Computed values

crystal  symmetry  case  functional  remark  result  observed
Zr6TiZn5  Cmmm  -  DFT (r2SCAN)  -  E_above_hull 21 meV atom⁻¹; cohesive energy 4.10 eV per atom; density of states at the Fermi energy 0.59 per eV per atom; γ_band 16.6 mJ/(mol K²); crystal density 6.78 g cm⁻³  -
La2Sc2CBi2  #139  -  r²SCAN+rVV10  -  E_above_hull 0.0 meV atom⁻¹; cohesive energy 5.25 eV per atom; density of states at the Fermi energy 0.62 per eV per atom; γ_band 10.15 mJ/(mol K²); crystal density 7.42 g cm⁻³; ΔE_f with SOC -0.986 eV per atom  -
Pd2B  #12  -  PBEsol+DMFT  -  Sommerfeld coefficient γ 2.487 mJ/(mol K²)  -
NbW2Mo5  #139  -  DFT (r2SCAN)  -  E_above_hull 4 meV atom⁻¹; cohesive energy 6.37 eV per atom; density of states at the Fermi energy 0.48 per eV per atom; γ_band 9.04 mJ/(mol K²); crystal density 12.23 g cm⁻³; ΔE_f with SOC -0.048 eV per atom  -
Hf6C4P  #63  -  DFT (r2SCAN)  -  E_above_hull 0.0 meV atom⁻¹; cohesive energy 7.67 eV per atom; density of states at the Fermi energy 0.17 per eV per atom; γ_band 4.3 mJ/(mol K²); crystal density 12.24 g cm⁻³; ΔE_f with SOC -1.122 eV per atom  -
TiAs  P63/mmc  -  DFT (r2SCAN)  -  E_above_hull 0.0 meV atom⁻¹; cohesive energy 4.84 eV per atom; density of states at the Fermi energy 0.47 per eV per atom; γ_band 2.20 mJ/(mol K²); crystal density 5.90 g cm⁻³  -
ZrPd2Bi  P4/mmm  -  DFT (r2SCAN)  -  E_above_hull 104 meV atom⁻¹; cohesive energy 4.61 eV per atom; density of states at the Fermi energy 0.34 per eV per atom; γ_band 3.24 mJ/(mol K²); crystal density 10.75 g cm⁻³; ΔE_f with SOC -0.537 eV per atom  -
WIr  #123  -  DFT (r2SCAN)  -  lowest zone-center optical phonon frequency (negative if imaginary) 121.5 cm-1; average linear CTE at room temperature 5.971 ppm/K; linear thermal expansion coefficient perpendicular to the c axis at room temperature 5.375 ppm/K; linear thermal expansivity along c at room temperature 7.163 ppm/K; Grüneisen coefficient at a temperature of 300 K 2.407; constant-pressure heat capacity (Cp) at room temperature 49.12 J/(mol K)  -
Ni2CuAl  #123  -  PBEsol+DMFT  -  Sommerfeld coefficient γ 2.364 mJ/(mol K²)  -
Pd15AgSn4  #123  -  PBEsol+DMFT  -  Sommerfeld coefficient γ 16.62 mJ/(mol K²)  -
OsSe2  #205  -  DFT (r2SCAN)  -  phonon contribution to the entropy (T = 50 K) 4.5 J/(mol K); phonon contribution to the entropy (T = 100 K) 21.9 J/(mol K); phonon contribution to the entropy (T = 200 K) 58.5 J/(mol K); phonon contribution to the entropy (T = 298 K) 84.9 J/(mol K); phonon contribution to the entropy (T = 600 K) 135.0 J/(mol K); phonon contribution to the entropy (T = 1000 K) 172.8 J/(mol K)  -
AuIn  #62  -  DFT (r2SCAN)  -  E_above_hull 16 meV atom⁻¹; cohesive energy 3.18 eV per atom; density of states at the Fermi energy 0.28 per eV per atom; γ_band 1.32 mJ/(mol K²); crystal density 12.18 g cm⁻³; ΔE_f with SOC -0.271 eV per atom  AuIn (phase not stated): formation enthalpy -10.8 kcal/mol (298.15 K)
RuRh3  Pmmm  -  DFT (PBEsol)  -  lowest zone-center optical phonon frequency (negative if imaginary) 153.4 cm-1; average linear CTE at room temperature 7.443 ppm/K; Grüneisen coefficient at a temperature of 300 K 2.316; constant-pressure heat capacity (Cp) at room temperature 98.20 J/(mol K); S(298.15 K) 121.56 J/(mol K)  -
Ta  Im-3m  -  DFT (r2SCAN)  -  heat capacity at constant pressure (T = 300 K) 25.4 J/(mol K); specific heat c at room temperature 0.140 kJ/(kg K); electronic specific heat C_el 0.9 J/(mol K)  heat capacity 25.3 J/(mol K) (273 to 373 K, mean over range)
Na3TaF8  #15  -  DFT (r2SCAN)  -  phonon contribution to the entropy (T = 50 K) 29 J/(mol K); phonon contribution to the entropy (T = 100 K) 86 J/(mol K); phonon contribution to the entropy (T = 200 K) 202 J/(mol K); phonon contribution to the entropy (T = 298 K) 295 J/(mol K); phonon contribution to the entropy (T = 600 K) 485 J/(mol K); phonon contribution to the entropy (T = 1000 K) 634 J/(mol K)  -
Ba2PtAgN  #123  -  r²SCAN+rVV10  -  E_above_hull 71 meV atom⁻¹; cohesive energy 4.28 eV per atom; density of states at the Fermi energy 0.36 per eV per atom; γ_band 4.20 mJ/(mol K²); crystal density 7.76 g cm⁻³; ΔE_f with SOC -0.568 eV per atom  -
Ag2PO4  #139  -  DFT (r2SCAN)  -  Cv (T = 50 K) 44.8 J/(mol K); Cv (T = 100 K) 74.9 J/(mol K); Cv (T = 200 K) 109.2 J/(mol K); Cv (T = 298 K) 129.5 J/(mol K); Cv (T = 600 K) 157.5 J/(mol K); Cv (T = 1000 K) 168.0 J/(mol K)  -
double perovskite Sr2CuTeO6  -  -  DFT (r2SCAN)  -  Cv (T = 50 K) 38 J/(mol K); Cv (T = 100 K) 96 J/(mol K); Cv (T = 200 K) 166 J/(mol K); Cv (T = 298 K) 200 J/(mol K); Cv (T = 600 K) 234 J/(mol K); Cv (T = 1000 K) 244 J/(mol K)  -
glassy B6CN3 (density 2.279 g/cm³)  -  -  r²SCAN+rVV10  a learned potential made the glass  vibrational entropy at 300 K 0.871 k_B per atom; energy of zero-point motion 138 meV atom⁻¹  -
Cu2PdSn  #123  -  DFT (r2SCAN)  -  E_above_hull 103 meV atom⁻¹; cohesive energy 3.94 eV per atom; density of states at the Fermi energy 0.35 per eV per atom; γ_band 3.28 mJ/(mol K²); crystal density 9.95 g cm⁻³; ΔE_f with SOC -0.146 eV per atom  -
Pt3Ni  #123  +0.8% uniaxial deformation along [001]  PBEsol+DMFT  -  Sommerfeld coefficient γ 21.568 mJ/(mol K²)  -
NaPdZn  #10  -  PET-MAD, harmonic, at constant volume, on a structure that the potential relaxed and DFT didn't  -  lattice specific heat C_v at 298 K (harmonic phonons, ML potential) 72.3 J/(mol K)  -
Ba3In2Sn4  #12  -  DFT (r2SCAN)  -  E_above_hull 20 meV atom⁻¹; cohesive energy 3.34 eV per atom; density of states at the Fermi energy 0.13 per eV per atom; γ_band 2.70 mJ/(mol K²); crystal density 5.96 g cm⁻³; ΔE_f with SOC -0.683 eV per atom  -
Ba4InNbO8  #65  -  DFT (r2SCAN)  -  Cv (T = 50 K) 80 J/(mol K); Cv (T = 100 K) 168 J/(mol K); Cv (T = 200 K) 259 J/(mol K); Cv (T = 298 K) 298 J/(mol K); Cv (T = 600 K) 335 J/(mol K); Cv (T = 1000 K) 343 J/(mol K)  -